formula; space group; case; theory; remark; result
Al2AsN2P2Sb3; No. 8; -; PET-OMAD-S (machine-learned potential); -; min. optical phonon freq. at Γ (imag. as negative) 39.62 cm⁻¹
chalcopyrite magnesium silicon phosphide; -; under uniaxial strain of +3% in the [100] direction; r²SCAN; -; "min. optical phonon freq. at Γ (imag. as negative) 135.3 cm⁻¹; mean phonon thermal conductivity κ_ph at a temperature of 300 K 23.76 W/(m·K); basal-plane (⊥ c) lattice thermal conductivity at T = 300 K 24.61 W/(m·K); lattice thermal conductivity κ_L along c at 300 K 22.06 W/(m·K); average lattice thermal conductivity of the isotopically pure crystal at 300 K 24.28 W/(m·K)"
ordered In0.25Ga0.25Al0.5N; No. 166; -; PBEsol; -; "min. optical phonon freq. at Γ (imag. as negative) 104.8 cm⁻¹; mean phonon thermal conductivity κ_ph at a temperature of 300 K 9.759 W/(m·K); basal-plane (⊥ c) lattice thermal conductivity at T = 300 K 11.02 W/(m·K); lattice thermal conductivity κ_L along c at 300 K 7.247 W/(m·K); average lattice thermal conductivity of the isotopically pure crystal at 300 K 9.788 W/(m·K)"
HfTiO4; I-4m2; -; r²SCAN; doubtful: two programs disagree under PBEsol; min. optical phonon freq. at Γ (imag. as negative) -129.8 cm⁻¹